Pd5AgS in P4/mmm, no. 123 by r²SCAN → orbital-resolved DOS at EF for Pd 4d (eV⁻¹ per Pd atom) 0.34, orbital-resolved DOS at EF for Ag 4d (eV⁻¹ per Ag atom) 0.14, orbital-resolved DOS at EF for S 3p (eV⁻¹ per S atom) 0.48
HfPd4Au2 in P1, no. 1 by r²SCAN → orbital-resolved DOS at EF for Hf 5d (eV⁻¹ per Hf atom) 0.43, orbital-resolved DOS at EF for Pd 4d (eV⁻¹ per Pd atom) 0.19, orbital-resolved DOS at EF for Au 5d (eV⁻¹ per Au atom) 0.075
La3Pd2Ga2 in Pbcm, no. 57 by r²SCAN → orbital-resolved DOS at EF for La 5d (eV⁻¹ per La atom) 0.67, orbital-resolved DOS at EF for La 4f (eV⁻¹ per La atom) 0.089, orbital-resolved DOS at EF for Pd 4d (eV⁻¹ per Pd atom) 0.16, orbital-resolved DOS at EF for Ga 4s (eV⁻¹ per Ga atom) 0.020, orbital-resolved DOS at EF for Ga 4p (eV⁻¹ per Ga atom) 0.56
Ba2Au4In3Bi in P-4m2 by r²SCAN → orbital-resolved DOS at EF for Ba 5d (eV⁻¹ per Ba atom) 0.74, orbital-resolved DOS at EF for Au 5d (eV⁻¹ per Au atom) 0.11, orbital-resolved DOS at EF for In 5s (eV⁻¹ per In atom) 0.079, orbital-resolved DOS at EF for In 5p (eV⁻¹ per In atom) 0.91, orbital-resolved DOS at EF for Bi 6s (eV⁻¹ per Bi atom) 0.099, orbital-resolved DOS at EF for Bi 6p (eV⁻¹ per Bi atom) 0.40